{"formula": "CaCN2", "sg": "#166", "xc": "a calculation of effective masses (r2SCAN on HSE06's structure, without spin-orbit coupling)", "hole effective mass in the lightest direction [m_e]": 0.60, "effective hole mass mh* along the direction of largest mass [m_e]": 1.72, "energy separation to the next band at the valence band maximum [eV]": 0.00, "min[E_CB2(k) − E_CB1(k)] for k near the CBM (r2SCAN) [eV]": 2.46, "minimum energy spacing between the highest and second-highest valence bands near the band edge [eV]": 0.00}
{"formula": "ordered K2Se0.25S0.75", "sg": "#221", "xc": "PBEsol", "V/N [Å^3/atom]": 33}
{"formula": "Rh3Ag", "sg": "#123", "xc": "PBE", "lowest zone-centre optic mode frequency (negative when imaginary) [cm-1]": 95.59}
{"formula": "cubic Pb2MgWO6", "xc": "a calculation of effective masses (r2SCAN on HSE06's structure, without spin-orbit coupling)", "hole effective mass in the lightest direction [m_e]": 0.53, "effective hole mass mh* along the direction of largest mass [m_e]": 0.53, "energy separation to the next band at the valence band maximum [eV]": 0.21, "minimum interband spacing to the next-higher band over near-edge electron states [eV]": 0.00, "minimum energy spacing between the highest and second-highest valence bands near the band edge [eV]": 0.12}